Compound & Symmetry & Functional & Remark & Result \\
\hline
CsF$_{5}$Ni$_{2}$O & No. 119 & r2SCAN+U & the magnetic order is undecided & maximum local magnetic moment 1.49 Bohr magnetons; magnetization 0.36 T; abs((N_↑ − N_↓)/(N_↑ + N_↓)) at E$_{F}$ 100 %; E(lowest non-FM order) − E(FM) 4 meV per magnetic atom \\
LiSr3BeAs3 & P21/m & r2SCAN+rVV10 & - & mass density 4.19 g/cm3; decomposition energy ΔE$_{d}$ (compound minus competing phases) 1 meV/atom; cohesive energy 3.72 eV per atom \\
PdZnZr$_{4}$ & No. 97 & r2SCAN, from the optical spectrum & - & Drude plasma frequency 3.12 eV \\
F$_{6}$Na$_{2}$PbSn & No. 146 & GGA-PBEsol & - & mean atomic volume 16.1 Å^3/atom \\